Computed values

According to HSE06 hybrid DFT, VTiCN (space group P4mm, tetragonal) has a cell volume of 72.81 Å³ and a number of formula units Z of 2.
According to DFT (PBEsol), Mg4Ni3AgSb4 (space group P-43m) has a volume of the unit cell (12 atoms) of 229.6 Å³ and a volume per atom of 19.13 Å³.
At the r2SCAN+rVV10 level, NiN2H6Br2 (space group Imm2, orthorhombic) shows a cell volume (22 atoms) of 293.7 Å³.
At the r2SCAN meta-GGA level, Cu2BiKS3 (space group P-1, triclinic) shows a unit cell volume (Z = 4) of 627.2 Å³.
According to PET-MAD-S 1.6 (machine-learned potential), rutile ruthenium(IV) oxide has a conventional cell volume (Z = 2) of 62.38 Å³.
At the DFT (PBE) level, Al2PtCo (space group P4/mmm, tetragonal) shows a cell volume of 52.95 Å³ and a number of formula units Z of 1.
According to r2SCAN+U, FeNiBi2O6 (space group P4mm, tetragonal) has a cell volume V (Z = 1) of 125.6 Å³ and a volume per atom of 12.56 Å³.
According to PET-MAD-S 1.6+D3(BJ) (machine-learned potential), Ca4Sr2P3At3 (space group C2/m, monoclinic) has a cell volume V (Z = 2) of 774.5 Å³ and a volume per atom of 32.27 Å³.